Calculated properties

## Au4In3Si (Pmm2)
r2SCAN results
bare Drude plasma energy: 6.36 eV
minimum Drude plasma frequency over polarization directions: 5.21 eV
lowest plasmon energy: 10.77 eV
plasmonic figure of merit −ε′/ε″ at 633 nm: 1.1
solar absorptance of an opaque sample: 20 %
daylight transmittance of a 10 nm film: 17 %

## Yb2O2(CN2) (P-3m1), (10-10) surface, outermost layer a half-occupied layer of CN2, subsurface YbO, from the bulk band edges
r2SCAN results
surface IP: 5.56 eV

## Ca2Pd3Bi5 (Cmc21)
r²SCAN+rVV10 results
plasma frequency: 2.22 eV
root mean square (RMS) electron velocity on the Fermi surface: 3.67 ×10⁵ m/s
ρλ: 40.7 ×10⁻¹⁶ Ω m²
minimum unscreened plasma frequency: 1.67 eV
ħω_p (max): 2.49 eV
ρ_0λ along the best axis: 33.3 ×10⁻¹⁶ Ω m²

## TiGeSi (Cmcm)
isotropic Eliashberg theory in r²SCAN results
superconducting critical temperature T_c from the isotropic Eliashberg equations: 0.0 K

## Tm2CdGe2 (P4/mbm)
r²SCAN+SOC results
remark: The undoped crystal's own electrons and holes change the coefficient by 10 μV/K or more up to 10²¹ per cm³ at 300 K, up to 10²¹ at 600 K and up to 10²¹ at 900 K, and the second set's often at heavier doping and lower temperature too. Those values, of which some even have their sign reversed, hang on the overlap, and on giving electrons and holes the same relaxation time. r2SCAN can close a real gap. In the DFT code and without spin-orbit coupling, HSE06 gives these bands no gap
electrical conductivity per relaxation time σ/τ of the undoped material at 300 K: 200 ×10¹⁸ per Ω m s
electrical conductivity per relaxation time σ/τ of the undoped material at 600 K: 200 ×10¹⁸ per Ω m s
electrical conductivity per relaxation time σ/τ of the undoped material at 900 K: 200 ×10¹⁸ per Ω m s

## BiCuS (Pnma)
r2SCAN results
interband contribution to ε_2 at 3 eV: 14
interband contribution to ε_2 at 5 eV: 9.0

## Ag4TeS4 (I4/m)
r2SCAN results
Fermi-level density of states: 0.55 per eV per atom

## MgVS2 (R-3m)
HSE06 results
calculated bandgap energy: 2.91 eV

## ScIrSe3 (Pna2_1)
r²SCAN+rVV10 results
formation energy from the elements: -1.00 eV atom⁻¹

## CuGa4AlTe8 (P-42m)
r²SCAN+rVV10 results
G: 22.9 GPa
elastic modulus: 57.4 GPa
Poisson's coefficient ν: 0.25
crystal density: 5.54 g/cm3
bulk modulus −V(∂P/∂V): 39.0 GPa
A_U: 0.76

## AgAu5Zn2 (Pbam)
r2SCAN results
formation energy from the elements: -0.13 eV atom⁻¹

## Nb6V3O11 (P-3m1)
r²SCAN+U results
formation energy from the elements: -2.28 eV atom⁻¹